Calculated properties

r2SCAN meta-GGA predicts that monoclinic LiTaO2F2 (P2_1/c) has an EFG tensor eigenvalue Vzz for Li of 0.053 ×10²¹ V/m², a ηQ(Li) of 0.47, a magnitude of CQ(Li) of 0.051 MHz, a position of the highest-frequency peak in the lithium NQR spectrum of 0.026 MHz, an EFG tensor eigenvalue Vzz for Ta of -16.8 ×10²¹ V/m² and a ηQ(Ta) of 0.22.

r2SCAN meta-GGA predicts that tetragonal Co4Ir5 (I4/mmm) has an EFG tensor eigenvalue Vzz for Co of -2.66 ×10²¹ V/m², a ηQ(Co) of 0.54, a magnitude of CQ(Co) of 27.0 MHz and a position of the highest-frequency peak in the cobalt NQR spectrum of 5.62 MHz.

r2SCAN+rVV10 predicts that rhombohedral Cs3Cu3As2 (R-3m) has an EFG tensor eigenvalue Vzz for Cu of -9.55 ×10²¹ V/m², a ηQ(Cu) of 0.11, a magnitude of CQ(Cu) of 50.8 MHz, a position of the highest-frequency peak in the copper NQR spectrum of 25.5 MHz, an EFG tensor eigenvalue Vzz for As of 0.53 ×10²¹ V/m² and a ηQ(As) of 0.00.

r2SCAN+U gives orthorhombic manganese tetrafluoroborate (Pnma) an EFG tensor eigenvalue Vzz for Mn of -0.82 ×10²¹ V/m², a ηQ(Mn) of 0.85, a magnitude of CQ(Mn) of 6.56 MHz and a position of the highest-frequency peak in the manganese NQR spectrum of 1.78 MHz.

r2SCAN meta-GGA predicts that trigonal AcZrSbO6 (P-31c) has an EFG tensor eigenvalue Vzz for Ac of -10.9 ×10²¹ V/m², a ηQ(Ac) of 0.00, an EFG tensor eigenvalue Vzz for Zr of 6.05 ×10²¹ V/m², a ηQ(Zr) of 0.00, a magnitude of CQ(Zr) of 25.8 MHz and a position of the highest-frequency peak in the zirconium NQR spectrum of 7.73 MHz.

r2SCAN meta-GGA gives tetragonal Ir3Ga (I4/mmm) an EFG tensor eigenvalue Vzz for Ga of -0.49 ×10²¹ V/m², a ηQ(Ga) of 0.00, a magnitude of CQ(Ga) of 2.04 MHz and a position of the highest-frequency peak in the gallium NQR spectrum of 1.02 MHz.

r2SCAN meta-GGA predicts that orthorhombic Ca2In5Bi (Pbam) has an EFG tensor eigenvalue Vzz for Ca of 0.41 ×10²¹ V/m², a ηQ(Ca) of 0.08, a magnitude of CQ(Ca) of 0.409 MHz, a position of the highest-frequency peak in the calcium NQR spectrum of 0.088 MHz, an EFG tensor eigenvalue Vzz for Bi of 61.8 ×10²¹ V/m² and a ηQ(Bi) of 0.33.

r2SCAN meta-GGA predicts that tetragonal ZrTiMn2 (P4/mmm) has an EFG tensor eigenvalue Vzz for Zr of -6.40 ×10²¹ V/m², a ηQ(Zr) of 0.00, a magnitude of CQ(Zr) of 27.2 MHz, a position of the highest-frequency peak in the zirconium NQR spectrum of 8.17 MHz, an EFG tensor eigenvalue Vzz for Ti of 1.88 ×10²¹ V/m² and a ηQ(Ti) of 0.00.

r2SCAN+rVV10 gives Au2AsTe (Cm) an EFG tensor eigenvalue Vzz for As of 13.1 ×10²¹ V/m², a ηQ(As) of 0.13, a magnitude of CQ(As) of 98.6 MHz, a position of the highest-frequency peak in the arsenic NQR spectrum of 49.4 MHz, an EFG tensor eigenvalue Vzz for Te of 21.9 ×10²¹ V/m² and a ηQ(Te) of 0.77.

r2SCAN+rVV10 gives rhombohedral Rb2KAg3P2 (R-3m) an EFG tensor eigenvalue Vzz for Rb of 1.53 ×10²¹ V/m², a ηQ(Rb) of 0.00, a magnitude of CQ(Rb) of 4.95 MHz, a position of the highest-frequency peak in the rubidium NQR spectrum of 2.48 MHz, an EFG tensor eigenvalue Vzz for K of -1.00 ×10²¹ V/m² and a ηQ(K) of 0.00.

r2SCAN meta-GGA gives AgC3O4N (Pbca) an EFG tensor eigenvalue Vzz for Ag of -6.61 ×10²¹ V/m², a ηQ(Ag) of 0.58, an EFG tensor eigenvalue Vzz for N of 2.36 ×10²¹ V/m², a ηQ(N) of 0.41, a magnitude of CQ(N) of 1.16 MHz and a position of the highest-frequency peak in the nitrogen NQR spectrum of 0.993 MHz.

r2SCAN+rVV10 gives rhombohedral BaCaRhGa (R3m) an EFG tensor eigenvalue Vzz for Ba of -9.14 ×10²¹ V/m², a ηQ(Ba) of 0.00, a magnitude of CQ(Ba) of 52.2 MHz, a position of the highest-frequency peak in the barium NQR spectrum of 26.1 MHz, an EFG tensor eigenvalue Vzz for Ca of 0.33 ×10²¹ V/m² and a ηQ(Ca) of 0.00.

r2SCAN+U gives monoclinic YAcFe2O6 (Cm) an EFG tensor eigenvalue Vzz for Y of -4.95 ×10²¹ V/m², a ηQ(Y) of 0.78, an EFG tensor eigenvalue Vzz for Fe of -1.31 ×10²¹ V/m², a ηQ(Fe) of 0.29, an EFG tensor eigenvalue Vzz for Ac of -30.4 ×10²¹ V/m² and a ηQ(Ac) of 0.51.

r2SCAN+rVV10 gives RbScGa2Cl6 (R3) an EFG tensor eigenvalue Vzz for Rb of 3.00 ×10²¹ V/m², a ηQ(Rb) of 0.00, a magnitude of CQ(Rb) of 9.67 MHz, a position of the highest-frequency peak in the rubidium NQR spectrum of 4.84 MHz, an EFG tensor eigenvalue Vzz for Sc of -0.127 ×10²¹ V/m² and a ηQ(Sc) of 0.00.

r2SCAN+rVV10 predicts that monoclinic MgMnGa4Se8 (C2) has an EFG tensor eigenvalue Vzz for Mg of 0.35 ×10²¹ V/m², a ηQ(Mg) of 0.12, a magnitude of CQ(Mg) of 1.67 MHz, a position of the highest-frequency peak in the magnesium NQR spectrum of 0.500 MHz, an EFG tensor eigenvalue Vzz for Mn of 1.38 ×10²¹ V/m² and a ηQ(Mn) of 0.13.

r2SCAN meta-GGA predicts that ZrV3S6 (P6322) has an EFG tensor eigenvalue Vzz for Zr of -8.48 ×10²¹ V/m², a ηQ(Zr) of 0.00, a magnitude of CQ(Zr) of 36.1 MHz, a position of the highest-frequency peak in the zirconium NQR spectrum of 10.8 MHz, an EFG tensor eigenvalue Vzz for S of 1.63 ×10²¹ V/m² and a ηQ(S) of 0.80.

r2SCAN meta-GGA predicts that tetragonal SrIrGa5 (P4/mmm) has an EFG tensor eigenvalue Vzz for Sr of 0.01 ×10²¹ V/m².

r2SCAN+rVV10 gives orthorhombic gallium bismide (Fmmm) an EFG tensor eigenvalue Vzz for Ga of 1.27 ×10²¹ V/m², a ηQ(Ga) of 0.45, a magnitude of CQ(Ga) of 5.26 MHz, a position of the highest-frequency peak in the gallium NQR spectrum of 2.72 MHz, an EFG tensor eigenvalue Vzz for Bi of -9.68 ×10²¹ V/m² and a ηQ(Bi) of 0.12.

r2SCAN meta-GGA predicts that trigonal FrAl(SO4)2 (P-3) has an EFG tensor eigenvalue Vzz for S of -3.17 ×10²¹ V/m², a ηQ(S) of 0.00, a magnitude of CQ(S) of 5.31 MHz and a position of the highest-frequency peak in the sulfur NQR spectrum of 2.66 MHz.

r2SCAN meta-GGA predicts that tetragonal CaMg8Cu4 (I4/mmm) has an EFG tensor eigenvalue Vzz for Ca of -0.22 ×10²¹ V/m², a ηQ(Ca) of 0.00, a magnitude of CQ(Ca) of 0.221 MHz, a position of the highest-frequency peak in the calcium NQR spectrum of 0.047 MHz, an EFG tensor eigenvalue Vzz for Cu of -2.07 ×10²¹ V/m² and a ηQ(Cu) of 0.49.

r2SCAN meta-GGA gives monoclinic tetrapotassium orthosilicate (P2_1/c) an EFG tensor eigenvalue Vzz for Si of 0.61 ×10²¹ V/m² and a ηQ(Si) of 0.41.

r2SCAN meta-GGA gives tetragonal Zr2RhGa2 (P4/mbm) an EFG tensor eigenvalue Vzz for Ga of 2.49 ×10²¹ V/m², a ηQ(Ga) of 0.43, a magnitude of CQ(Ga) of 10.3 MHz and a position of the highest-frequency peak in the gallium NQR spectrum of 5.30 MHz.

r2SCAN meta-GGA predicts that tetragonal LiEuCo4P4 (P4/mmm) has an EFG tensor eigenvalue Vzz for Li of -0.06 ×10²¹ V/m², a ηQ(Li) of 0.00, a magnitude of CQ(Li) of 0.059 MHz, a position of the highest-frequency peak in the lithium NQR spectrum of 0.029 MHz, an EFG tensor eigenvalue Vzz for Eu of -4.00 ×10²¹ V/m² and a ηQ(Eu) of 0.00.

r2SCAN meta-GGA predicts that Zr3Au4Ga2 (C2/m) has an EFG tensor eigenvalue Vzz for Ga of 9.49 ×10²¹ V/m², a ηQ(Ga) of 0.16, a magnitude of CQ(Ga) of 39.3 MHz and a position of the highest-frequency peak in the gallium NQR spectrum of 19.7 MHz.

r2SCAN+rVV10 gives tetragonal BaZrP (P4/nmm) an EFG tensor eigenvalue Vzz for Ba of -7.15 ×10²¹ V/m², a ηQ(Ba) of 0.00, a magnitude of CQ(Ba) of 40.8 MHz, a position of the highest-frequency peak in the barium NQR spectrum of 20.4 MHz, an EFG tensor eigenvalue Vzz for Zr of 1.69 ×10²¹ V/m² and a ηQ(Zr) of 0.00.

r2SCAN+U gives VP4O12 (Pbcn) an EFG tensor eigenvalue Vzz for V of 6.86 ×10²¹ V/m², a ηQ(V) of 0.06, a magnitude of CQ(V) of 8.62 MHz and a position of the highest-frequency peak in the vanadium NQR spectrum of 1.85 MHz.

r2SCAN meta-GGA gives HfFeZn2 (Cmcm) an EFG tensor eigenvalue Vzz for Zn of 3.26 ×10²¹ V/m², a ηQ(Zn) of 0.15, a magnitude of CQ(Zn) of 9.61 MHz and a position of the highest-frequency peak in the zinc NQR spectrum of 2.87 MHz.

r2SCAN meta-GGA predicts that monoclinic PmO(OH) (P2_1/m) has an EFG tensor eigenvalue Vzz for H of 4.55 ×10²¹ V/m², a ηQ(H) of 0.00, a magnitude of CQ(H) of 0.315 MHz and a position of the highest-frequency peak in the hydrogen NQR spectrum of 0.236 MHz.

r2SCAN meta-GGA predicts that cubic Sc2Rh (Fd-3m) has an EFG tensor eigenvalue Vzz for Rh of -0.53 ×10²¹ V/m² and a ηQ(Rh) of 0.00.

r2SCAN meta-GGA gives SrAu3Ge3 (P21/m) an EFG tensor eigenvalue Vzz for Sr of 1.14 ×10²¹ V/m², a ηQ(Sr) of 0.52, a magnitude of CQ(Sr) of 8.41 MHz and a position of the highest-frequency peak in the strontium NQR spectrum of 1.37 MHz.

r2SCAN meta-GGA gives La3Mg3Co2 (C2/m) an EFG tensor eigenvalue Vzz for Co of 5.94 ×10²¹ V/m², a ηQ(Co) of 0.47, a magnitude of CQ(Co) of 60.3 MHz and a position of the highest-frequency peak in the cobalt NQR spectrum of 12.6 MHz.

r2SCAN meta-GGA gives orthorhombic Th2S5 (Pbcn) an EFG tensor eigenvalue Vzz for Th of 16.2 ×10²¹ V/m², a ηQ(Th) of 0.67, a magnitude of CQ(Th) of 1221 MHz and a position of the highest-frequency peak in the thorium NQR spectrum of 341 MHz.